Calculated properties

formula, symmetry, method, remark, result, experimental value
monoclinic Ga₂Te₃ (gallium(III) telluride), Cc, HSE06, -, "lattice thermal conductivity along the a axis at room temperature from the Boltzmann transport equation with HSE06 3.17 W m-1 K-1; lattice contribution to the thermal conductivity along b at room temperature (Boltzmann transport, HSE06 hybrid functional) 2.45 W m-1 K-1; HSE06 κ_ph(300 K) along the crystallographic c axis from the Peierls–Boltzmann equation 3.47 W m-1 K-1; κ-weighted median phonon MFP (HSE06, BTE, 300 K) 74.5 nm; mean lattice contribution to the thermal conductivity at room temperature with all elements monoisotopic (Boltzmann equation, HSE06) 3.01 W m-1 K-1; 4-phonon scattering normalised by total scattering for heat-transporting modes at room temperature (phonon Boltzmann equation, HSE06 hybrid DFT) 13.5 %", "Ga2Te3 (sphalerite, F-43m): thermal conductivity 1.4 W/(m K) (approximate); Ga2Te3 (α, F-43m): thermal conductivity 0.47 W/(m K) (300 K)"
Ra2CrNbO6, Fm-3m, r2SCAN+U, -, θ_CW -111 K, -
orthorhombic Y₅AlSi₅, Cmcm, r2SCAN, "metallic, and in good metals electrons carry most of the heat", B/G ratio 1.44; longitudinal sound velocity 6.37 km/s; transverse elastic wave velocity v_t 3.83 km/s; mean sound velocity v_m 4.23 km/s; Debye temperature θ_D 456 K; minimum lattice thermal conductivity κ_min 1.0 W m-1 K-1, -
orthorhombic Tl₃NbSe₂S₂, Fmm2, r2SCAN+rVV10 shifted to the HSE06 gap, -, long-wavelength refractive index 2.77; optical permittivity ε_opt 7.68; refractive index n (λ = 589 nm) 3.10; birefringence in the long-wavelength limit 0.017; Δn at 589 nm 0.059; direct absorption edge (α = 1 μm⁻¹) 2.55 eV, -
P4/mbm Hf3Ge2(100) on Fm-3m SrO(100), -, r2SCAN+rVV10, -, shortest film–substrate distance 2.01 Å; interfacial dipole 2.38 eV, -
SmPdZn, P-62m, r2SCAN, -, real part of the dielectric constant at a wavelength of 633 nm -5.1; dielectric loss factor ε″ at 633 nm wavelength 14, -
BaSrNiWO6, F-43m, r2SCAN+U, -, logarithmic derivative of the magnetic moment with respect to volume -0.02; hydrostatic bulk modulus 150 GPa, -
tetragonal MnNiZn₂, I4/mmm, r2SCAN, -, ⟨V_Bader⟩(Mn) 11.7 Å^3; ⟨V_Bader⟩(Ni) 13.5 Å^3; ⟨V_Bader⟩(Zn) 12.9 Å^3, -